Simulation summary

## C7H5NO3S (#14)
HSE06 hybrid DFT results
calculated band gap: 4.61 eV

## Ni2Fe3Sb(PO4)6 (#146)
r²SCAN+U results
calculated band gap: 2.94 eV

## PdAu5 (#65), using the NiAu5 cell parameters
DFT (PBEsol) results
calculated band gap: 0.00 eV

## SrAg2GaGe (Imm2)
HSE06 hybrid DFT results
calculated band gap: 0.00 eV

## Sr2ScTaO6 (#87)
PBEsol0+SOC results
calculated band gap: 5.72 eV

## BiAs3S6 (#11)
HSE06 hybrid DFT results
calculated band gap: 1.41 eV

## AgVO2(SeO3) (#57)
r²SCAN+U results
calculated band gap: 0.85 eV

## LiBe2NOF6 (#152)
r²SCAN+D3 results
calculated band gap: 3.36 eV